Calculated properties

Within r²SCAN+rVV10, CsBr (110) on top of BaTiSi3O9 (0001) is found to have a minimum atom–atom distance between film and substrate of 2.75 angstrom.

Within r2SCAN meta-GGA, Na2P2S6 (P21/m) is found to have a m*_DOS (electrons) of 4.3 m_0, an effective DOS Nc (T = 300 K) of 2.2e+20 cm⁻³, a splitting between the lowest and second-lowest conduction bands of 0.13 eV, a hole mass of 2.9 m_0, a hole density-of-states effective mass of 6.4 m_0 and a valence band effective density of states Nv at 300 K of 4e+20 cm⁻³.

V5CrMn4 (P4/mmm) was studied in r2SCAN meta-GGA, where its mean atomic volume equals 12.9 Å^3/atom.

Pt2CuGa (P4/mmm) was studied in r2SCAN meta-GGA, where its B0 equals 214 GPa.